[r2SCAN+rVV10] C38H18O12S2 (space group #2): effective mass of holes at 4° to the a-axis = 7.6 m_e, hole effective mass m_h* at 15° from the (001) normal = 20 m_e, hole mass m_h along the reciprocal axis b* = 48 m_e
[r2SCAN+rVV10] mercury cadmium iodide (HgCdI2) (space group #160): hole effective mass m_h* in the (001) plane = 2.2 m_e, hole effective mass along the c axis = 0.78 m_e